When CSY<sub>4</sub> (P2/m) is calculated with r²SCAN, the average Bader volume per Y atom is 23.6 Å³, the average Bader volume per C atom is 22.0 Å³ and the average Bader volume per S atom is 27.7 Å³. We ran r²SCAN on LaScO3 (I4/mcm) and found that its average Bader volume per La atom is 18.6 Å³, its average Bader volume per Sc atom is 7.8 Å³ and its average Bader volume per O atom is 13.2 Å³. When Ba<sub>2</sub>Ga<sub>4</sub>InSn<sub>3</sub> (P-4m2) is calculated with r²SCAN, the average Bader volume per Ba atom is 28.5 Å³, the average Bader volume per In atom is 28.1 Å³, the average Bader volume per Ga atom is 23.4 Å³ and the average Bader volume per Sn atom is 30.8 Å³. We ran r²SCAN on CaPdSi (P21/c) and found that its average Bader volume per Ca atom is 13.6 Å³, its average Bader volume per Pd atom is 24.6 Å³ and its average Bader volume per Si atom is 20.6 Å³.